First-principles data

## orthorhombic Y2In (Pnma)
r2SCAN meta-GGA results
net moment per formula unit: 0.9 μB

## L10 MnGa
r2SCAN meta-GGA results
total magnetic moment per formula unit: 0.00 μB

## cubic PaRh2Ga (Fm-3m)
r2SCAN meta-GGA results
remark: the magnetic order is undecided
total spin moment per formula unit: 0.39 μB

## monoclinic CrFeSb4 (P2/m)
r2SCAN meta-GGA results
M_tot per f.u.: 0.00 μ_B

## W4Ga (Cmme)
r2SCAN meta-GGA results
net moment: 0.00 μB/formula unit

## tetragonal LaCeNi4As4 (P4/mmm)
r2SCAN meta-GGA results
net magnetic moment: 0.00 μB per formula unit

## VPt2SSe5 (Cm)
rVV10 results
remark: another spin order may be lower
total spin moment per formula unit: 1.05 μB

## monoclinic Sr2MnWO6 (P21/c)
r2SCAN+U results
net magnetic moment: 0.00 μB/formula unit

## monoclinic NaVTe2 (C2/m)
r2SCAN+rVV10 results
magnetic moment per formula unit: 2.1 μB

## MgPd3Co2 (P-3m1)
rSCAN results
remark: another spin order may be lower
magnetic moment: 4.58 μB/formula unit

## Li6Ba2SrTe6 (R-3)
r2SCAN+rVV10 results
magnetic moment: 0.00 μB per formula unit

## tetragonal ScNi4Al8 (I4/mmm)
r2SCAN meta-GGA results
total moment μ_tot: 0.00 μB per formula unit

## monoclinic BeSiO3 (Cc)
r2SCAN meta-GGA results
net moment per formula unit: 0.00 μB

## hexagonal RbMnAs3O9 (P-6c2)
PBE+U results
total spin moment per formula unit: 0.00 μB

## hexagonal Sr2GeSiC6 (P-6m2)
r2SCAN meta-GGA results
net moment per formula unit: 0.00 μB

## orthorhombic MnCoPd2 (Pmmm)
DFT-LDA results
net magnetic moment: 0.00 μB per formula unit